Sc2SeS2 [Immm, no. 71] by r2SCAN => axial thermal expansivity (1/a)(da/dT) at 300 K 10.1 ppm/K, thermal expansion coefficient along the b axis at 300 K 6.5 ppm/K, linear thermal expansion coefficient along the c axis at 300 K 12.3 ppm/K
MnP-type palladium monogermanide [Pnma, no. 62] by r2SCAN => axial thermal expansivity (1/a)(da/dT) at 300 K 14.8 ppm/K, thermal expansion coefficient along the b axis at 300 K 0.9 ppm/K, linear thermal expansion coefficient along the c axis at 300 K 21.0 ppm/K